DFT results

crystal & symmetry & theory & result \\
\hline
CdO$_2$Zn & P3m1 & r2SCAN & cell volume 55.66 Å³; number of formula units Z 1 \\
Al$_4$CoMn$_3$ & P4/mmm & PBEsol & unit cell volume 98.77 Å³; number of atoms in the cell 8 \\
NaInSeS & R3m & r2SCAN & cell volume V (hexagonal axes, Z = 3) 270.1 Å³ \\
Sn2GeSi5 & P1 & HSE06 & unit cell volume 380.6 Å³; number of atoms in the cell 16 \\
Hf$_2$N$_5$ScTi & Cm & r2SCAN & cell volume (18 atoms) 219.6 Å³; volume per atom 12.20 Å³ \\
N$_4$Si$_2$Ta & R3m & r2SCAN & cell volume V (hexagonal axes) 233.3 Å³; number of formula units Z 3 \\
CrNbCl2F4 & C2/c & r2SCAN+U & unit cell volume (32 atoms) 718.7 Å³ \\
C$_9$O$_4$Sc$_2$Si$_9$ & P3m1 & r2SCAN+rVV10 & unit-cell volume 253.0 Å³; number of atoms in the cell 24; volume per atom 10.54 Å³ \\
InSn2ON3 & R-3m & r2SCAN & unit-cell volume (hexagonal axes) 564.9 Å³; number of formula units Z 6; volume per atom 13.45 Å³ \\
Ga2GeO5 & Pnma & HSE06 & cell volume V 382.7 Å³; number of formula units Z 4 \\
CaGaH5 & P21 & r2SCAN & unit cell volume 148.0 Å³; number of formula units Z 2 \\
4H-germanium & - & PBEsol & unit cell volume 182.5 Å³; number of atoms in the cell 8 \\